Computed values

Q: What does DFT (PBE) give for Hf1 N2 Ta1 (P6_3/mmc)?
A: The unit cell volume is 89.68 Å³, the number of formula units Z is 2 and the volume per atom is 11.21 Å³.

Q: What does r2SCAN meta-GGA give for Bi(CO3)F (P-6m2)?
A: The unit cell volume is 99.36 Å³ and the number of atoms in the cell is 6.

Q: What does HSE06 hybrid DFT give for Al1 Ga3 N6 Sc2 (Cmmm)?
A: The unit cell volume is 238.2 Å³ and the number of formula units Z is 2.

Task: estimate the PET-OMat-S (machine-learned potential) result for MnFeCo6 (Cmmm).
Answer: unit cell volume (Z = 2) 165.1 Å³ and volume per atom 10.32 Å³

Task: estimate the WC result for LiLa2NbO6 (P21/c).
Answer: unit cell volume 254.0 Å³ and number of atoms in the cell 20

Task: estimate the HSE06 hybrid DFT result for Zn2Cd2SSe2Te (Amm2).
Answer: unit cell volume 424.5 Å³ and number of formula units Z 2

Q: What does r2SCAN meta-GGA give for Zr2GeO6 (C2/c)?
A: The unit cell volume (72 atoms) is 787.7 Å³.

Q: What does r2SCAN meta-GGA give for Sn4Ge10SiC (P1)?
A: The unit cell volume (Z = 1) is 380.2 Å³.

Task: estimate the rev-vdW-DF2 result for Al1 S1 Se3 Ta1 (C2/m).
Answer: unit cell volume (Z = 4) 539.2 Å³

Q: What does DFT (PBE) give for Al1 Cu2 In1 Se4 (P-3m1)?
A: The unit cell volume is 199.0 Å³ and the number of atoms in the cell is 8.

Task: estimate the r2SCAN meta-GGA result for Eu2PdH6 (I4/mmm).
Answer: unit cell volume (Z = 2) 194.2 Å³ and volume per atom 10.79 Å³

Q: What does DFT (PBEsol) give for YSc2Al2N5 (I4/mmm)?
A: The unit cell volume is 220.2 Å³, the number of atoms in the cell is 20 and the volume per atom is 11.01 Å³.